DFT results

We ran r2SCAN on CaLaNiRh [No. 38] and found that its absorption cross section per unit volume of a small sphere in water from 400 to 700 nm is 15 μm²/μm³ and its absorption cross section per unit volume of a small sphere in water from 700 to 1350 nm is 5.1 μm²/μm³. When Ba2RhIrGa6 [C2/m] is calculated with r2SCAN, the absorption cross section per unit volume of a small sphere in water from 400 to 700 nm is 13 μm²/μm³ and the absorption cross section per unit volume of a small sphere in water from 700 to 1350 nm is 3.9 μm²/μm³. We ran r2SCAN on ZrNb₃C₄ [No. 65] and found that its absorption cross section per unit volume of a small sphere in water from 400 to 700 nm is 17 μm²/μm³ and its absorption cross section per unit volume of a small sphere in water from 700 to 1350 nm is 8.7 μm²/μm³. We ran r2SCAN on LuThPd₂ [No. 38] and found that its absorption cross section per unit volume of a small sphere in water from 400 to 700 nm is 20 μm²/μm³ and its absorption cross section per unit volume of a small sphere in water from 700 to 1350 nm is 6.8 μm²/μm³. When Ca2CuZn [P4/mmm] is calculated with r2SCAN, the absorption cross section per unit volume of a small sphere in water from 400 to 700 nm is 38 μm²/μm³ and the absorption cross section per unit volume of a small sphere in water from 700 to 1350 nm is 5.1 μm²/μm³. When Y3SeO7 [C2221] is calculated with r2SCAN, the absorption cross section per unit volume of a small sphere in water from 400 to 700 nm is 2.2 μm²/μm³ and the absorption cross section per unit volume of a small sphere in water from 700 to 1350 nm is 0.79 μm²/μm³. We ran r2SCAN on LiTa₂Ru₃ [No. 123] and found that its absorption cross section per unit volume of a small sphere in water from 400 to 700 nm is 8.6 μm²/μm³ and its absorption cross section per unit volume of a small sphere in water from 700 to 1350 nm is 3.7 μm²/μm³. When TiNiRuPt [No. 47] is calculated with r2SCAN, the absorption cross section per unit volume of a small sphere in water from 400 to 700 nm is 7.2 μm²/μm³ and the absorption cross section per unit volume of a small sphere in water from 700 to 1350 nm is 2.9 μm²/μm³. We ran r2SCAN+rVV10 on Sr2Ca4Bi3F2 [I4/mmm] and found that its absorption cross section per unit volume of a small sphere in water from 400 to 700 nm is 7.0 μm²/μm³ and its absorption cross section per unit volume of a small sphere in water from 700 to 1350 nm is 5.6 μm²/μm³. We ran r2SCAN on TiTaMn [No. 74] and found that its absorption cross section per unit volume of a small sphere in water from 400 to 700 nm is 11 μm²/μm³ and its absorption cross section per unit volume of a small sphere in water from 700 to 1350 nm is 3.5 μm²/μm³. We ran r2SCAN on LaPt2GaAl [P4/nmm] and found that its absorption cross section per unit volume of a small sphere in water from 400 to 700 nm is 24 μm²/μm³ and its absorption cross section per unit volume of a small sphere in water from 700 to 1350 nm is 5.7 μm²/μm³. When Y₂FeGa [No. 123] is calculated with r2SCAN, the absorption cross section per unit volume of a small sphere in water from 400 to 700 nm is 14 μm²/μm³ and the absorption cross section per unit volume of a small sphere in water from 700 to 1350 nm is 6.9 μm²/μm³. We ran r2SCAN on Cu₆Zn₂Ga [No. 12] and found that its absorption cross section per unit volume of a small sphere in water from 400 to 700 nm is 22 μm²/μm³ and its absorption cross section per unit volume of a small sphere in water from 700 to 1350 nm is 1.4 μm²/μm³. We ran r2SCAN on Ca3Mg2Pd3 [P63/mcm] and found that its absorption cross section per unit volume of a small sphere in water from 400 to 700 nm is 37 μm²/μm³ and its absorption cross section per unit volume of a small sphere in water from 700 to 1350 nm is 3.9 μm²/μm³. We ran r2SCAN on Ca₅Pd₂Pt [No. 140] and found that its absorption cross section per unit volume of a small sphere in water from 400 to 700 nm is 31 μm²/μm³ and its absorption cross section per unit volume of a small sphere in water from 700 to 1350 nm is 7.0 μm²/μm³. When DyB2C2 [P4/mbm] is calculated with r2SCAN, the absorption cross section per unit volume of a small sphere in water from 400 to 700 nm is 25 μm²/μm³ and the absorption cross section per unit volume of a small sphere in water from 700 to 1350 nm is 15 μm²/μm³.